First-principles data

Ni2Ir2Cu [P-1] / r2SCAN / nearest neighbours (Ni–Cu) 2.48 Å / nearest neighbours (Ni–Ir) 2.51 Å
intermetallic IrAl₅ [P4/mmm, no. 123] / r2SCAN / lattice constant a 2.858 Å / lattice constant c 11.24 Å / density 5.917 g/cm³ / mean distance to the nearest neighbour 2.709 Å / mean distance from Ir to its 12 nearest neighbours 2.677 Å
cesium gold hydride (CsAuH₄) [C2/c, no. 15] / r2SCAN / nearest neighbours (Au–H) 1.63 Å / nearest neighbours (Cs–H) 3.17 Å
Ba1 In2 Se1 Te3 [C2, no. 5] / r2SCAN / hole mass (harmonic mean over directions) 0.738 m_e / highest zone-centre vibration of the computed cell 210.3 cm⁻¹ / energy of mixing from BaIn2Te4 and BaIn2Se4 in the I422 structure 11.33 meV/atom
MgPd2 [Pnma] / r2SCAN / permittivity at 633 nm (ε1) -9.2 / permittivity at 633 nm (ε2) 18
ZrSe2 on WTeSe / r2SCAN+rVV10 with HSE06 band edges / electron barrier from the lower sheet into the upper -0.948 eV
Ag2 Hg1 Se3 Si1 Te1 [Cm, no. 8] / PET-OMat-S (machine-learned potential) (remark: without LO-TO splitting) / highest zone-center phonon 373 cm⁻¹
O5 Sr2 Te1 [P2₁/c, no. 14] / r2SCAN / volume 15.0 Å³ per atom
Cd8S5Te3 [P3m1] / r2SCAN / calculated band gap 0.26 eV
magnesium molybdenum nitride (MgMoN₂) [P6₃/mmc, no. 194], +3% biaxial strain in (0001), no Poisson relaxation / PBEsol / static dielectric constant 17.2
kuramite Cu₃SnS₄ / r2SCAN / mean Bader charge (Cu) 0.59 e / mean Bader charge (Sn) 1.51 e / mean Bader charge (S) -0.82 e
LiFe2F6 [P42nm], at 300 K / r2SCAN+U / lattice thermal conductivity within one 100 nm grain (a) 3.0 W/(m K) / lattice thermal conductivity within one 100 nm grain (b) 3.0 W/(m K) / lattice thermal conductivity within one 100 nm grain (c) 2.3 W/(m K)
calcium zinc phosphide (CaZnP) [C2/m, no. 12], (0 0 1) slab, 6.3 Å thick / PBEsol / surface electron affinity 2.14 eV
intermetallic Y₃Pd₈Zn [R3m, no. 160] / r2SCAN / colour CIELAB (L*) 80 / colour CIELAB (a*) -2 / colour CIELAB (b*) 1 / colour CIELAB (C*) 3
ilmenite CdSnO3 [R-3], S substituting for O, 1 in 24 / HSE06 / calculated widest gap near the Fermi level 2.170 eV / calculated gap between filled and empty levels 2.170 eV; vs measured: undoped CdSnO3 (ilmenite, R-3): band gap = 3.07 eV
Li5YS4 [P2/m] / r2SCAN / magnetic moment 0.00 μB per atom